DFT results

We ran r2SCAN+rVV10, quasi-harmonic to first order, at constant pressure, with the electrons' part, if any on Ti$_4$MgN$_5$ (Immm) and found that its heat capacity at constant pressure at room temperature (r2SCAN) is 187 J/(mol K).
When Zr$_3$CrSe$_8$ (R$\bar{3}$m) is calculated with r2SCAN+rVV10, the energy above the convex hull is 72 meV/atom, the crystal binding energy relative to isolated atoms is 4.90 eV/atom, the D(E$_F$) is 0.37 per eV per atom, the bare Sommerfeld coefficient is 10.4 mJ/(mol K²) and the ρ$_{calc}$ is 5.31 g cm⁻³.
When Bi$_2$Ga$_3$In$_2$ (C2/m) is calculated with r2SCAN+rVV10, the energy above the convex hull is 116 meV/atom, the crystal binding energy relative to isolated atoms is 2.69 eV/atom, the D(E$_F$) is 0.40 per eV per atom, the bare Sommerfeld coefficient is 6.65 mJ/(mol K²), the ρ$_{calc}$ is 8.17 g cm⁻³ and the energy of formation including the spin-orbit interaction is 0.094 eV/atom.
We ran r2SCAN+U on Fe$_2$Cu$_2$La$_2$Ba$_2$O$_{11}$ (P4mm) and found that its energy above the convex hull is 84 meV/atom, its D(E$_F$) is 0.10 per eV per atom, its bare Sommerfeld coefficient is 4.6 mJ/(mol K²) and its ρ$_{calc}$ is 6.63 g cm⁻³.
When Zr2VC3 (Immm) is calculated with PBEsol+DMFT, the linear specific heat coefficient γ is 6.474 mJ/(mol K²).
When SnPtSe$_4$ (P2/m) is calculated with r2SCAN+rVV10, the vibrational entropy S$_{vib}$ at T = 50 K is 24.6 J/(mol K), the vibrational entropy S$_{vib}$ at T = 100 K is 74.4 J/(mol K), the vibrational entropy S$_{vib}$ at T = 200 K is 156.6 J/(mol K), the vibrational entropy S$_{vib}$ at T = 298 K is 211.8 J/(mol K), the vibrational entropy S$_{vib}$ at T = 600 K is 313.8 J/(mol K) and the vibrational entropy S$_{vib}$ at T = 1000 K is 389.4 J/(mol K).
When TaHfN$_3$ (Pnma) is calculated with r2SCAN, harmonic, the ratio of upper to lower edge energy of the lowest-energy phonon gap with the r2SCAN meta-GGA (taken as 1 if gapless) is 1.31, the r2SCAN ZPE is 73.3 meV/atom and the r2SCAN vibrational entropy at 298 K is 89.0 J/(mol K).
When Ga$_6$RuGd$_2$ (Fm$\bar{3}$m) is calculated with DFT (r2SCAN), the energy above the convex hull is 32 meV/atom, the crystal binding energy relative to isolated atoms is 4.10 eV/atom, the D(E$_F$) is 0.53 per eV per atom, the bare Sommerfeld coefficient is 11.34 mJ/(mol K²) and the ρ$_{calc}$ is 8.28 g cm⁻³.
When Zn$_6$Ca$_5$Sr (Cmmm) is calculated with DFT (r2SCAN), the energy above the convex hull is 36 meV/atom, the crystal binding energy relative to isolated atoms is 1.96 eV/atom, the D(E$_F$) is 0.64 per eV per atom, the bare Sommerfeld coefficient is 18.2 mJ/(mol K²) and the ρ$_{calc}$ is 3.73 g cm⁻³.
We ran DFT (r2SCAN) on glassy copper-titanium-phosphorus (64 at.% Cu, 13 at.% Ti and 23 at.% P) (remark: a learned potential made the glass; the alloy has partly unmixed) and found that its phonon entropy at room temperature is 3.87 k_B per atom and its ZPVE is 35.0 meV/atom.
When Sn$_3$Rh$_9$Y$_3$Ge$_2$ (P$\bar{6}$2m) is calculated with DFT (r2SCAN), the energy above the convex hull is 0.0 meV/atom, the crystal binding energy relative to isolated atoms is 5.48 eV/atom, the D(E$_F$) is 0.19 per eV per atom, the bare Sommerfeld coefficient is 7.7 mJ/(mol K²), the ρ$_{calc}$ is 9.62 g cm⁻³ and the energy of formation including the spin-orbit interaction is -0.835 eV/atom.
When perovskite VYO$_3$ (Pnma) is calculated with r2SCAN+U, the heat capacity at constant volume (50 K) is 10.0 J/(mol K), the heat capacity at constant volume (100 K) is 33.5 J/(mol K), the heat capacity at constant volume (200 K) is 74.5 J/(mol K), the heat capacity at constant volume (298 K) is 95.5 J/(mol K), the heat capacity at constant volume (600 K) is 116.0 J/(mol K) and the heat capacity at constant volume (1000 K) is 121.5 J/(mol K).
We ran r2SCAN+rVV10 on La$_4$Sr$_2$Sb$_3$N$_2$ (I4/mmm) and found that its energy above the convex hull is 53 meV/atom, its crystal binding energy relative to isolated atoms is 4.94 eV/atom, its D(E$_F$) is 0.26 per eV per atom, its bare Sommerfeld coefficient is 6.8 mJ/(mol K²), its ρ$_{calc}$ is 5.75 g cm⁻³ and its energy of formation including the spin-orbit interaction is -1.417 eV/atom.
We ran DFT (r2SCAN) on Zr$_2$BaF$_{10}$ (C2/c) and found that its heat capacity at constant volume (50 K) is 72 J/(mol K), its heat capacity at constant volume (100 K) is 147 J/(mol K), its heat capacity at constant volume (200 K) is 234 J/(mol K), its heat capacity at constant volume (298 K) is 274 J/(mol K), its heat capacity at constant volume (600 K) is 309 J/(mol K) and its heat capacity at constant volume (1000 K) is 318 J/(mol K).
We ran DFT (r2SCAN) on Zn$_3$Mn$_4$Nb$_2$C$_3$ (C2/c) and found that its energy above the convex hull is 50 meV/atom, its crystal binding energy relative to isolated atoms is 4.66 eV/atom, its D(E$_F$) is 0.33 per eV per atom, its bare Sommerfeld coefficient is 9.4 mJ/(mol K²) and its ρ$_{calc}$ is 7.33 g cm⁻³.
We ran DFT (r2SCAN) on IrSnCuS$_4$ (Imma) and found that its vibrational entropy S$_{vib}$ at T = 50 K is 16.8 J/(mol K), its vibrational entropy S$_{vib}$ at T = 100 K is 56.0 J/(mol K), its vibrational entropy S$_{vib}$ at T = 200 K is 133.7 J/(mol K), its vibrational entropy S$_{vib}$ at T = 298 K is 191.8 J/(mol K), its vibrational entropy S$_{vib}$ at T = 600 K is 306.6 J/(mol K) and its vibrational entropy S$_{vib}$ at T = 1000 K is 394.1 J/(mol K).
We ran PET-MAD, harmonic, on a structure that the potential relaxed and DFT didn't on SrZr2VN5 (Pnma) and found that its first phononic band gap edge ratio from a machine-learned interatomic potential (upper/lower, 1 when there is no gap) is 1.03, its ZPE (MLIP) is 68.2 meV/atom and its vibrational entropy at 298 K by a learned potential is 167.4 J/(mol K).
We ran DFT (r2SCAN) on half-Heusler BiPdLu (F$\bar{4}$3m) and found that its energy above the convex hull is 0.0 meV/atom, its crystal binding energy relative to isolated atoms is 4.53 eV/atom, its D(E$_F$) is 0.013 per eV per atom, its bare Sommerfeld coefficient is 0.09 mJ/(mol K²), its ρ$_{calc}$ is 11.3 g cm⁻³ and its energy of formation including the spin-orbit interaction is -0.919 eV/atom.
We ran DFT (r2SCAN) on AlFe$_2$Ge (Fm$\bar{3}$m) and found that its energy above the convex hull is 198 meV/atom, its crystal binding energy relative to isolated atoms is 4.17 eV/atom, its D(E$_F$) is 0.56 per eV per atom, its bare Sommerfeld coefficient is 5.28 mJ/(mol K²) and its ρ$_{calc}$ is 7.49 g cm⁻³.
We ran r2SCAN+rVV10 on SnZnCu$_2$Te$_3$Se (Cm) and found that its vibrational entropy S$_{vib}$ at T = 50 K is 53.6 J/(mol K), its vibrational entropy S$_{vib}$ at T = 100 K is 135.2 J/(mol K), its vibrational entropy S$_{vib}$ at T = 200 K is 252.0 J/(mol K), its vibrational entropy S$_{vib}$ at T = 298 K is 327.2 J/(mol K), its vibrational entropy S$_{vib}$ at T = 600 K is 464.0 J/(mol K) and its vibrational entropy S$_{vib}$ at T = 1000 K is 565.6 J/(mol K).
In experiments on Sn5Li13 (P-3m1), the density is 3.46 g/cm³. We ran DFT (r2SCAN) on Sn$_5$Li$_{13}$ (P$\bar{3}$m1) and found that its energy above the convex hull is 0.0 meV/atom, its crystal binding energy relative to isolated atoms is 2.48 eV/atom, its D(E$_F$) is 0.17 per eV per atom, its bare Sommerfeld coefficient is 7.2 mJ/(mol K²), its ρ$_{calc}$ is 3.51 g cm⁻³ and its energy of formation including the spin-orbit interaction is -0.441 eV/atom.
When Sn$_2$RhBa (Cmcm) is calculated with DFT (r2SCAN), the energy above the convex hull is 0.0 meV/atom, the crystal binding energy relative to isolated atoms is 4.20 eV/atom, the D(E$_F$) is 0.43 per eV per atom, the bare Sommerfeld coefficient is 4.04 mJ/(mol K²), the ρ$_{calc}$ is 7.38 g cm⁻³ and the energy of formation including the spin-orbit interaction is -0.697 eV/atom.
When MoCu$_2$CaBa$_2$O$_8$ (P4/mmm) is calculated with DFT (r2SCAN), the energy above the convex hull is 78 meV/atom, the crystal binding energy relative to isolated atoms is 5.27 eV/atom, the D(E$_F$) is 0.10 per eV per atom, the bare Sommerfeld coefficient is 3.2 mJ/(mol K²) and the ρ$_{calc}$ is 6.04 g cm⁻³.
We ran DFT (r2SCAN) on MgPt2 (I41/amd) and found that its energy above the convex hull is 0.0 meV/atom, its crystal binding energy relative to isolated atoms is 5.08 eV/atom, its D(E$_F$) is 0.37 per eV per atom, its bare Sommerfeld coefficient is 2.58 mJ/(mol K²), its ρ$_{calc}$ is 14.93 g cm⁻³ and its energy of formation including the spin-orbit interaction is -0.688 eV/atom.
When Pd$_6$Ti$_5$Mg (Immm) is calculated with DFT (r2SCAN), the energy above the convex hull is 30 meV/atom, the crystal binding energy relative to isolated atoms is 4.70 eV/atom, the D(E$_F$) is 0.77 per eV per atom, the bare Sommerfeld coefficient is 22.0 mJ/(mol K²) and the ρ$_{calc}$ is 8.05 g cm⁻³.
We ran DFT (r2SCAN) on Ru$_7$W (P$\bar{6}$m2) and found that its heat capacity at constant pressure (T = 300 K) is 192.0 J/(mol K), its gravimetric heat capacity (T = 300 K) is 0.215 J g⁻¹ K⁻¹ and its electronic heat capacity is 4.0 J/(mol K).
We ran DFT (r2SCAN) on Sn$_2$Lu (Cmcm) and found that its energy above the convex hull is 0.0 meV/atom, its crystal binding energy relative to isolated atoms is 4.12 eV/atom, its D(E$_F$) is 0.37 per eV per atom, its bare Sommerfeld coefficient is 2.64 mJ/(mol K²), its ρ$_{calc}$ is 9.13 g cm⁻³ and its energy of formation including the spin-orbit interaction is -0.506 eV/atom.
We ran PBEsol+DMFT on Ir$_2$Fe (C2/m) (remark: not the ground state) and found that its linear specific heat coefficient γ is 25.383 mJ/(mol K²).
When Y2PdCu4Ga3 (P-4m2) is calculated with DFT (r2SCAN), the energy above the convex hull is 76 meV/atom, the crystal binding energy relative to isolated atoms is 4.10 eV/atom, the D(E$_F$) is 0.54 per eV per atom, the bare Sommerfeld coefficient is 12.8 mJ/(mol K²) and the ρ$_{calc}$ is 7.37 g cm⁻³.
Measurements on MgSe (rock salt, Fm-3m) find a heat capacity of 47.98 J/(mol K) (298 K). We ran r2SCAN, harmonic, at constant volume on wurtzite MgSe (P6$_3$mc) and found that its harmonic heat capacity C$_V$ at 298 K (r2SCAN) is 45.8 J/(mol K).
We ran DFT (r2SCAN) on AlZn$_4$Ba$_4$ (P4$_2$/n) and found that its energy above the convex hull is 98 meV/atom, its crystal binding energy relative to isolated atoms is 2.08 eV/atom, its D(E$_F$) is 0.87 per eV per atom, its bare Sommerfeld coefficient is 18.45 mJ/(mol K²) and its ρ$_{calc}$ is 4.63 g cm⁻³.
We ran PBEsol+DMFT on AgCuNi$_2$Co$_2$Al$_2$ (Cmmm) and found that its linear specific heat coefficient γ is 36.136 mJ/(mol K²).